formula	space group	case	functional	remark	result
alpha-GeTe	R3m	C on Ge's site, in the growth that favours it most	r²SCAN+rVV10 with HSE06 band edges	-	defect formation energy of the +2 charge state for E$_{F}$ at the valence band edge 4.69 eV; defect formation energy of the +1 charge state for E$_{F}$ at the valence band edge 4.17 eV; defect formation energy of the -1 charge state for E$_{F}$ at the valence band edge 4.77 eV
Li$_{2}$Mg$_{2}$(SO$_{4}$)$_{3}$	Pbcn	O interstitial, in the growth limit that most favours this defect	r²SCAN with HSE06 band edges	-	defect formation energy of the +2 charge state for E$_{F}$ at the valence band edge 2.19 eV; defect formation energy of the +1 charge state for E$_{F}$ at the valence band edge 1.94 eV; defect formation energy of the 0 charge state for E$_{F}$ at the valence band edge 3.67 eV; defect formation energy of the -1 charge state for E$_{F}$ at the valence band edge 7.49 eV; defect formation energy of the -2 charge state for E$_{F}$ at the valence band edge 11.69 eV
KAg5S3	P-62c	P on S's site, site 6h at 0.09 0.87 0.25, in the growth that favours it most	r²SCAN with HSE06 band edges	-	defect formation energy of the -1 charge state for E$_{F}$ at the valence band edge 2.85 eV
CdSbS$_{2}$Cl	Pnma	interstitial H atom, in the growth limit that most favours this defect	r²SCAN with HSE06 band edges	-	defect formation energy of the +1 charge state for E$_{F}$ at the valence band edge 0.17 eV; defect formation energy of the 0 charge state for E$_{F}$ at the valence band edge 2.26 eV; defect formation energy of the -1 charge state for E$_{F}$ at the valence band edge 3.68 eV
Ca$_{3}$AlP$_{3}$	Pnma	Si replacing Al, in the growth limit that most favours this defect	r²SCAN with HSE06 band edges	further charges may be stable	defect formation energy of the +1 charge state for E$_{F}$ at the valence band edge -0.28 eV; defect formation energy of the -1 charge state for E$_{F}$ at the valence band edge 3.22 eV
CuAu-ordered GaAlAs$_{2}$	-	missing Ga atom, in the growth limit that most favours this defect	r²SCAN with HSE06 band edges	further charges may be stable	defect formation energy of the +1 charge state for E$_{F}$ at the valence band edge 2.67 eV; defect formation energy of the -1 charge state for E$_{F}$ at the valence band edge 3.83 eV; defect formation energy of the -2 charge state for E$_{F}$ at the valence band edge 4.42 eV; defect formation energy of the -3 charge state for E$_{F}$ at the valence band edge 5.58 eV
TiSi2-type RuAl$_{2}$	-	B replacing Al, in the growth limit that most favours this defect	r²SCAN with HSE06 band edges	-	defect formation energy of the 0 charge state for E$_{F}$ at the valence band edge 1.43 eV
Li$_{3}$Zn$_{2}$SbO$_{6}$	C2/m	missing Li atom, Wyckoff site 2a, (x, y, z) = (0, 0, 0), atomic chemical potentials minimizing the defect formation energy	r²SCAN with HSE06 band edges	further charges may be stable	defect formation energy of the +1 charge state for E$_{F}$ at the valence band edge 2.77 eV; defect formation energy of the 0 charge state for E$_{F}$ at the valence band edge 1.88 eV; defect formation energy of the -1 charge state for E$_{F}$ at the valence band edge 2.92 eV
ZnGa2GeN4	I-42m	Ge on Ga's site, in equilibrium with the phases into which the crystal would decompose	r²SCAN with HSE06 band edges	further charges may be stable	defect formation energy of the +1 charge state for E$_{F}$ at the valence band edge -1.65 eV; defect formation energy of the 0 charge state for E$_{F}$ at the valence band edge 1.31 eV
monoclinic AlNbO$_{4}$	-	N replacing O, 4i site at (0.36, 0, 0.3), under the growth conditions most favorable for the defect	r²SCAN with HSE06 band edges	-	defect formation energy of the +1 charge state for E$_{F}$ at the valence band edge 1.54 eV; defect formation energy of the 0 charge state for E$_{F}$ at the valence band edge 2.70 eV; defect formation energy of the -1 charge state for E$_{F}$ at the valence band edge 4.97 eV
Ba$_{2}$Y(CO$_{3}$)$_{2}$F$_{3}$	Pbcn	K replacing Ba, in the growth limit that most favours this defect	r²SCAN with HSE06 band edges	further charges may be stable	defect formation energy of the 0 charge state for E$_{F}$ at the valence band edge 0.97 eV; defect formation energy of the -1 charge state for E$_{F}$ at the valence band edge 2.59 eV
tetragonal Mg$_{2}$TiO$_{4}$	-	Ti on the Mg site, Wyckoff site 4a, (x, y, z) = (0, 0.25, 0), atomic chemical potentials minimizing the defect formation energy	r²SCAN with HSE06 band edges	-	defect formation energy of the +2 charge state for E$_{F}$ at the valence band edge -7.86 eV; defect formation energy of the +1 charge state for E$_{F}$ at the valence band edge -4.07 eV; defect formation energy of the -1 charge state for E$_{F}$ at the valence band edge 4.74 eV
LuTaO$_{4}$	I4$_{1}$/a	F replacing O, in the growth limit that most favours this defect	r²SCAN with HSE06 band edges	-	defect formation energy of the +1 charge state for E$_{F}$ at the valence band edge -3.36 eV; defect formation energy of the 0 charge state for E$_{F}$ at the valence band edge 1.49 eV
NaPO$_{3}$	P$\bar{1}$	F replacing O, 2i site at (0.13, 0.73, 0.51), under the growth conditions most favorable for the defect	r²SCAN with HSE06 band edges	-	defect formation energy of the +1 charge state for E$_{F}$ at the valence band edge -2.63 eV; defect formation energy of the 0 charge state for E$_{F}$ at the valence band edge 2.20 eV; defect formation energy of the -1 charge state for E$_{F}$ at the valence band edge 6.16 eV
Y$_{2}$Mo$_{4}$O$_{15}$	P2$_{1}$/c	N replacing O, Wyckoff position 4e (0.26, 0.64, 0.38), at the chemical potential limit most favorable to the defect	r²SCAN with HSE06 band edges	further charges may be stable	defect formation energy of the +2 charge state for E$_{F}$ at the valence band edge 0.12 eV; defect formation energy of the +1 charge state for E$_{F}$ at the valence band edge 2.27 eV; defect formation energy of the 0 charge state for E$_{F}$ at the valence band edge 4.28 eV; defect formation energy of the -1 charge state for E$_{F}$ at the valence band edge 6.76 eV
chalcopyrite CuGaSe$_{2}$	-	Cu interstitial, in the growth limit that most favours this defect	r²SCAN with HSE06 band edges	-	defect formation energy of the +1 charge state for E$_{F}$ at the valence band edge 0.74 eV; defect formation energy of the 0 charge state for E$_{F}$ at the valence band edge 2.08 eV; defect formation energy of the -1 charge state for E$_{F}$ at the valence band edge 3.95 eV